Computed values

According to r²SCAN+U, Co$_{2}$Ge$_{4}$O$_{12}$Zr (P4/nbm, no. 125) has a largest local spin moment inside an integration sphere of 2.62 μ_B, a splitting between spin-up and spin-down bands averaged over the top 1 eV of filled states of 0.016 eV, a mean spin-splitting energy over the first 1 eV of the unoccupied bands of 0.019 eV and a total energy of the lowest non-AM ordering minus that of the lowest AM ordering of 0.3 meV per magnetic atom.

At the r²SCAN+rVV10 level, C$_{2}$H$_{8}$MnN$_{10}$ (P2$_{1}$, no. 4) shows a largest local spin moment inside an integration sphere of 4.08 μ_B and a total energy of the lowest non-AM ordering minus that of the lowest AM ordering of -22 meV per magnetic atom.

At the r²SCAN level, Fe$_{3}$Si$_{2}$V (P$\bar{3}$m1, no. 164) shows a largest local spin moment inside an integration sphere of 1.40 μ_B.

According to r²SCAN+U, AsCuO$_{6}$Rh (Cc, no. 9) has a largest local spin moment inside an integration sphere of 0.74 μ_B, a splitting between spin-up and spin-down bands averaged over the top 1 eV of filled states of 0.035 eV and a mean spin-splitting energy over the first 1 eV of the unoccupied bands of 0.046 eV.

According to r²SCAN+U+rVV10, MnGeI4 (C2/m) has a largest local spin moment inside an integration sphere of 4.63 μ_B.

According to r²SCAN+U, LaZnFeTiO6 (Pc) has a largest local spin moment inside an integration sphere of 3.82 μ_B, a splitting between spin-up and spin-down bands averaged over the top 1 eV of filled states of 0.023 eV and a mean spin-splitting energy over the first 1 eV of the unoccupied bands of 0.021 eV.

At the r²SCAN level, Co$_{2}$InTi (Fm$\bar{3}$m, no. 225) shows a largest local spin moment inside an integration sphere of 1.38 μ_B.

According to r²SCAN, BaFe$_{3}$Ge$_{2}$ (P6$_{3}$/mmc, no. 194) has a largest local spin moment inside an integration sphere of 2.84 μ_B, a splitting between spin-up and spin-down bands averaged over the top 1 eV of filled states of 0.011 eV, a mean spin-splitting energy over the first 1 eV of the unoccupied bands of 0.034 eV, a maximum spin polarisation of the current of 0.0 % and a total energy of the lowest non-AM ordering minus that of the lowest AM ordering of 5.2 meV per magnetic atom.